Simulation summary

Crystal & Symmetry & Case & Functional & Result & observed \\
\hline
Mg$_{2}$CuGaTe$_{4}$ & I$\bar{4}$2m & - & DFT-r2SCAN & min. optical phonon freq. at Γ (imag. as negative) 54.14 cm^-1; mean linear expansion coefficient α at room temperature 7.540 ppm/K; Grüneisen γ(300 K) 0.783; constant-pressure heat capacity (Cp) at room temperature 190.72 J/(mol K); entropy at 298.15 K 315.60 J/(mol K) & - \\
RbAuS & Cmcm & - & DFT-r2SCAN & min. optical phonon freq. at Γ (imag. as negative) 33.99 cm^-1; mean linear expansion coefficient α at room temperature 31.91 ppm/K; Grüneisen γ(300 K) 1.232; constant-pressure heat capacity (Cp) at room temperature 73.59 J/(mol K); entropy at 298.15 K 139.02 J/(mol K) & - \\
NbCoSn & F-43m & - & DFT-r2SCAN & min. optical phonon freq. at Γ (imag. as negative) 210.5 cm^-1; mean linear expansion coefficient α at room temperature 6.961 ppm/K; Grüneisen γ(300 K) 1.609; constant-pressure heat capacity (Cp) at room temperature 69.81 J/(mol K); entropy at 298.15 K 87.00 J/(mol K) & - \\
Cr3Si-type Mo$_{3}$Si & - & - & DFT-PBEsol & min. optical phonon freq. at Γ (imag. as negative) 145.6 cm^-1; mean linear expansion coefficient α at room temperature 5.726 ppm/K; Grüneisen γ(300 K) 1.776; constant-pressure heat capacity (Cp) at room temperature 91.44 J/(mol K); entropy at 298.15 K 100.48 J/(mol K) & linear thermal expansion coefficient 7.11 10⁻⁶/K (cubic), heat capacity 93.1 J/(mol K) (single crystal, 298 K), standard entropy 106.3 J/(mol K) (single crystal, 298 K) \\
SrCuP & P$\bar{6}$m2 & - & DFT-PBEsol & min. optical phonon freq. at Γ (imag. as negative) 131.1 cm^-1; mean linear expansion coefficient α at room temperature 13.16 ppm/K; basal-plane linear expansion coefficient α$_{⊥}$ at room temperature 11.69 ppm/K; linear expansion coefficient α$_{∥c}$ at room temperature 16.10 ppm/K; Grüneisen γ(300 K) 1.475; constant-pressure heat capacity (Cp) at room temperature 71.85 J/(mol K) & - \\
GaAsO$_{4}$ & C222$_{1}$ & - & DFT-r2SCAN & min. optical phonon freq. at Γ (imag. as negative) 72.25 cm^-1; mean linear expansion coefficient α at room temperature 14.33 ppm/K; Grüneisen γ(300 K) 0.389; constant-pressure heat capacity (Cp) at room temperature 106.20 J/(mol K); entropy at 298.15 K 121.62 J/(mol K) & GaAsO4 (P3121): heat capacity 118.26 J/(mol K) (298 K) \\
TiRuTe & F$\bar{4}$3m & - & DFT-PBEsol & min. optical phonon freq. at Γ (imag. as negative) 210.6 cm^-1; mean linear expansion coefficient α at room temperature 7.183 ppm/K; Grüneisen γ(300 K) 1.720; constant-pressure heat capacity (Cp) at room temperature 70.08 J/(mol K); entropy at 298.15 K 88.83 J/(mol K) & - \\
YScP$_{2}$ & R$\bar{3}$m & - & DFT-r2SCAN & min. optical phonon freq. at Γ (imag. as negative) 161.4 cm^-1; mean linear expansion coefficient α at room temperature 9.013 ppm/K; basal-plane linear expansion coefficient α$_{⊥}$ at room temperature 9.144 ppm/K; linear expansion coefficient α$_{∥c}$ at room temperature 8.751 ppm/K; Grüneisen γ(300 K) 1.436; constant-pressure heat capacity (Cp) at room temperature 91.24 J/(mol K) & - \\
GaAl$_{2}$P$_{3}$ & Immm & - & DFT-r2SCAN & min. optical phonon freq. at Γ (imag. as negative) 98.15 cm^-1; mean linear expansion coefficient α at room temperature 17.68 ppm/K; Grüneisen γ(300 K) 2.352; constant-pressure heat capacity (Cp) at room temperature 144.90 J/(mol K); entropy at 298.15 K 181.92 J/(mol K) & - \\
Cd$_{2}$Si$_{2}$P$_{3}$As & C2 & - & DFT-r2SCAN & min. optical phonon freq. at Γ (imag. as negative) 63.78 cm^-1; mean linear expansion coefficient α at room temperature 5.116 ppm/K; Grüneisen γ(300 K) 0.746; constant-pressure heat capacity (Cp) at room temperature 173.60 J/(mol K); entropy at 298.15 K 223.12 J/(mol K) & - \\
ordered Sn$_{0.125}$Si$_{0.875}$ & Pmm2 & - & DFT-r2SCAN & min. optical phonon freq. at Γ (imag. as negative) 87.68 cm^-1; mean linear expansion coefficient α at room temperature 3.280 ppm/K; Grüneisen γ(300 K) 0.548; constant-pressure heat capacity (Cp) at room temperature 20.50 J/(mol K); entropy at 298.15 K 21.49 J/(mol K) & - \\
InAlPSb & P$\bar{4}$m2 & - & PET-OMAD-S (machine-learned potential) & min. optical phonon freq. at Γ (imag. as negative) 49.55 cm^-1; mean linear expansion coefficient α at room temperature 5.388 ppm/K; Grüneisen γ(300 K) 0.663; constant-pressure heat capacity (Cp) at room temperature 91.40 J/(mol K); entropy at 298.15 K 132.76 J/(mol K) & - \\
In$_{4}$C$_{2}$SSe & I$\bar{4}$ & - & PET-OMAD-S (machine-learned potential) & min. optical phonon freq. at Γ (imag. as negative) 63.15 cm^-1; mean linear expansion coefficient α at room temperature 5.977 ppm/K; Grüneisen γ(300 K) 0.830; constant-pressure heat capacity (Cp) at room temperature 172.00 J/(mol K); entropy at 298.15 K 245.12 J/(mol K) & - \\
TiOsIrIn & F$\bar{4}$3m & - & PET-OMAD-S (machine-learned potential) & min. optical phonon freq. at Γ (imag. as negative) 159.9 cm^-1; mean linear expansion coefficient α at room temperature 7.292 ppm/K; Grüneisen γ(300 K) 1.952; constant-pressure heat capacity (Cp) at room temperature 95.24 J/(mol K); entropy at 298.15 K 131.44 J/(mol K) & - \\
CdGePAs & I212121 & - & PET-OMAD-S (machine-learned potential) & min. optical phonon freq. at Γ (imag. as negative) 45.45 cm^-1; mean linear expansion coefficient α at room temperature 4.975 ppm/K; Grüneisen γ(300 K) 0.599; constant-pressure heat capacity (Cp) at room temperature 92.16 J/(mol K); entropy at 298.15 K 136.64 J/(mol K) & - \\
Hf2ZrRh & P4/mmm & - & DFT-r2SCAN & min. optical phonon freq. at Γ (imag. as negative) 77.98 cm^-1; mean linear expansion coefficient α at room temperature 10.37 ppm/K; Grüneisen γ(300 K) 1.937; constant-pressure heat capacity (Cp) at room temperature 101.36 J/(mol K); entropy at 298.15 K 166.08 J/(mol K) & - \\
HfRuAl$_{2}$ & F$\bar{4}$3m & - & PET-OMAD-S (machine-learned potential) & min. optical phonon freq. at Γ (imag. as negative) 133.9 cm^-1; mean linear expansion coefficient α at room temperature 12.41 ppm/K; Grüneisen γ(300 K) 2.327; constant-pressure heat capacity (Cp) at room temperature 93.84 J/(mol K); entropy at 298.15 K 127.36 J/(mol K) & - \\
rhombohedral BaTiO$_{3}$ & - & at 8 GPa & DFT-PBEsol & min. optical phonon freq. at Γ (imag. as negative) 68.74 cm^-1; mean linear expansion coefficient α at room temperature 3.140 ppm/K; basal-plane linear expansion coefficient α$_{⊥}$ at room temperature 5.005 ppm/K; linear expansion coefficient α$_{∥c}$ at room temperature -0.592 ppm/K; Grüneisen γ(300 K) 0.664; constant-pressure heat capacity (Cp) at room temperature 100.20 J/(mol K) & BaTiO3 (P4mm) at ambient pressure: linear thermal expansion coefficient 6 10⁻⁶/K (273 to 323 K), linear thermal expansion coefficient 15.7 10⁻⁶/K (single crystal, in the basal plane, 277 to 293 K), linear thermal expansion coefficient 6.2 10⁻⁶/K (single crystal, along c, 277 to 293 K), heat capacity 24.49 cal/(mol K) (298 K); BaTiO3 (tetragonal perovskite, P4mm) at ambient pressure: Grüneisen parameter 1 (293 K) \\
ScS & P$\bar{6}$m2 & - & DFT-r2SCAN & min. optical phonon freq. at Γ (imag. as negative) 285.4 cm^-1; mean linear expansion coefficient α at room temperature 11.53 ppm/K; basal-plane linear expansion coefficient α$_{⊥}$ at room temperature 12.26 ppm/K; linear expansion coefficient α$_{∥c}$ at room temperature 10.06 ppm/K; Grüneisen γ(300 K) 1.642; constant-pressure heat capacity (Cp) at room temperature 47.54 J/(mol K) & - \\
CrSi & P2$_{1}$3 & - & DFT-PBEsol & min. optical phonon freq. at Γ (imag. as negative) 183.3 cm^-1; mean linear expansion coefficient α at room temperature 7.079 ppm/K; Grüneisen γ(300 K) 1.538; constant-pressure heat capacity (Cp) at room temperature 43.80 J/(mol K); entropy at 298.15 K 42.12 J/(mol K) & linear thermal expansion coefficient 11.3 10⁻⁶/K (293 to 1043 K), heat capacity 44.88 J/(mol K) (298.15 K), standard entropy 44.8 J/(mol K) (B20, 298 K) \\
TaMoCuPt & Pmmm & - & PET-OMAD-S (machine-learned potential) & min. optical phonon freq. at Γ (imag. as negative) 110.1 cm^-1; mean linear expansion coefficient α at room temperature 8.190 ppm/K; Grüneisen γ(300 K) 2.072; constant-pressure heat capacity (Cp) at room temperature 96.68 J/(mol K); entropy at 298.15 K 140.52 J/(mol K) & - \\
NbPtSi & Pnma & - & DFT-r2SCAN & min. optical phonon freq. at Γ (imag. as negative) 73.08 cm^-1; mean linear expansion coefficient α at room temperature 7.900 ppm/K; Grüneisen γ(300 K) 2.191; constant-pressure heat capacity (Cp) at room temperature 69.63 J/(mol K); entropy at 298.15 K 90.66 J/(mol K) & - \\
ordered Ga$_{0.5}$Al$_{0.5}$Sb & P3m1 & - & PET-OMAD-S (machine-learned potential) & min. optical phonon freq. at Γ (imag. as negative) 43.51 cm^-1; mean linear expansion coefficient α at room temperature 4.623 ppm/K; basal-plane linear expansion coefficient α$_{⊥}$ at room temperature 5.942 ppm/K; linear expansion coefficient α$_{∥c}$ at room temperature 1.984 ppm/K; Grüneisen γ(300 K) 0.508; constant-pressure heat capacity (Cp) at room temperature 46.74 J/(mol K) & - \\
TaRh & P4/mmm & - & DFT-PBEsol & min. optical phonon freq. at Γ (imag. as negative) 140.2 cm^-1; mean linear expansion coefficient α at room temperature 7.709 ppm/K; Grüneisen γ(300 K) 2.296; constant-pressure heat capacity (Cp) at room temperature 49.66 J/(mol K); entropy at 298.15 K 74.82 J/(mol K) & - \\